Computed values

compound	space group	theory	result
Cr₃Co₃Sb₂O₁₆	P1	r2SCAN+U shifted to the HSE06 gap	calculated offset of the absorption onset above the band gap 0.12 eV; direct absorption onset at α = 10 μm⁻¹ 2.54 eV; direct-transition absorption coefficient α(589 nm) 0.00 per μm; ideal solar cell efficiency for a 0.5 μm thick absorber with direct absorption only 17.3 %
Pb₄SeS₂Te	Pmmm	optB88-vdW	formation energy -0.62 eV atom⁻¹